Simulation summary

compound & symmetry & system & theory & remark & energy of substitution [eV] \\
\hline
Zr4PtCu & P4/mmm & Au substituting for Pt, 1 in 4 & rVV10 & doubtful: it includes the strain energy of another functional's geometry & 0.96 \\